Calculated properties

| compound | symmetry | functional | result |
|---|---|---|---|
| ScRhSi2 | Pnma | r²SCAN | unit cell volume (Z = 4) 241.8 Å³ |
| Ba4SiGe3N8 | P-4 | HSE | conventional cell volume 244.9 Å³; number of atoms in the cell 16 |
| YNi4Al8 | I4/mmm | r²SCAN | cell volume 368.2 Å³; number of formula units Z 2 |
| Ba2NbN3 | C2/c | r²SCAN+rVV10 | cell volume V 953.3 Å³; number of formula units Z 8 |
| Cr3Mn3In2 | P4/mmm | r²SCAN | conventional cell volume 638.0 Å³; number of atoms in the cell 40; volume per atom 15.95 Å³ |
| LiBiTe2 | I4_1/amd | AM05 | unit cell volume 476.3 Å³; number of formula units Z 4 |
| Ti2PbC MAX phase | - | r²SCAN | volume of the unit cell 124.6 Å³; number of atoms in the cell 8; volume per atom 15.57 Å³ |
| Tb3Dy2S6 | C2/m | r²SCAN | cell volume 502.5 Å³; number of atoms in the cell 22 |
| LiAg2SbS4 | I-4 | PET-OMat-S (machine-learned potential) | unit cell volume (Z = 2) 381.3 Å³ |
| alpha-Sn | Fd-3m | PET-OMAD-S (machine-learned potential) | unit cell volume 278.3 Å³; number of atoms in the cell 8 |
| Y2Cu4Pb5 | I4/mmm | r²SCAN+rVV10 | conventional cell volume 489.4 Å³; number of formula units Z 2 |
| SnGe17As2 | R3m | r²SCAN+rVV10 | unit-cell volume (hexagonal axes) 1385 Å³; number of atoms in the cell 60; volume per atom 23.08 Å³ |
| NaAs | P21/c | r²SCAN+rVV10 | unit-cell volume (16 atoms) 368.0 Å³ |
| β-hafnium | - | PBEsol+SOC | unit cell volume 42.18 Å³; number of atoms in the cell 2 |
| germania | Pccn | MACE-MPA-0 (machine-learned potential) | cell volume (24 atoms) 397.2 Å³ |
| Eu3Zn2Ga | P4/mmm | GGA-PBEsol | unit-cell volume 146.0 Å³; number of atoms in the cell 6; volume per atom 24.33 Å³ |